* Cu$_2$Te$_3$ (R-3m): LDA (remark: doubtful: it includes the strain energy of another functional's geometry) energy of formation 0.00 eV per atom
* Ca$_3$C$_3$Se (Cmmm): r2SCAN shifted to the HSE06 gap refractive index at long wavelengths 2.41, electronic permittivity 5.80, refractive index at 589 nm 2.62, birefringence at long wavelengths 0.801, birefringence at 589 nm 0.941, onset of direct absorption at 1 per μm 1.13 eV
* Bi$_2$GeO$_5$ (C2/c): r2SCAN elastic constant (C44) 32.8 GPa, elastic constant (C55) 43.5 GPa, elastic constant (C66) 23.7 GPa, elastic constant (C15) -0.8 GPa, elastic constant (C25) 9.8 GPa, elastic constant (C35) 19.5 GPa
* Cs2RhBr6 (Fm-3m): r2SCAN+rVV10 states at the Fermi level 0.46 per eV per atom
* SnMg$_2$S (R-3m): r2SCAN reflectance (450 nm) 46 %, reflectance (550 nm) 52 %, reflectance (633 nm) 55 %, reflectance (650 nm) 54 %
* hexagonal Laves phase Os$_2$Tm: r2SCAN unscreened plasma energy of free electrons 4.07 eV, least unscreened plasma energy over polarisations 3.49 eV, lowest plasmon 16.10 eV, plasmonic quality −ε1/ε2 at 633 nm 0.06, sunlight absorbed by an opaque piece 37 %, daylight through a 10 nm film 15 %
* Cu$_2$Te$_2$O$_5$Br$_2$ (P-4): r2SCAN+U energy above hull 0.0 meV/atom, density 5.17 g/cm³, formation energy with spin-orbit coupling -0.912 eV/atom
* α-CuN$_2$O$_6$: r2SCAN shifted to the HSE06 gap refractive index at 589 nm (along a) 1.74, refractive index at 589 nm (along b) 1.63, refractive index at 589 nm (along c) 1.74 [observed: CuN2O6 (phase not stated): refractive index = 1.719 (at 589 nm, middle principal value), refractive index = 1.734 (at 589 nm, greatest principal value)]
* LiH$_2$AsO$_4$ (Pna2$_1$), (010) facet, Li termination above 2 O: r2SCAN calculated gap at face 4.52 eV
* Ga2AlNP2 (I-4m2): HISS calculated smallest direct gap 1.904 eV
* ThInNaBr$_6$ (P-31c): r2SCAN+rVV10 energy above hull 39 meV/atom, cohesive energy 3.74 eV/atom, density 4.32 g/cm³, formation energy with spin-orbit coupling -1.621 eV/atom
* AuPdIrLa$_2$ (P4/nmm): r2SCAN electrons per atom (filled shells, Pd 4d) 9.4, band centre from the Fermi level (filled shells, Pd 4d) -2.59 eV, electrons per atom (filled shells, Au 5d) 9.5, band centre from the Fermi level (filled shells, Au 5d) -4.98 eV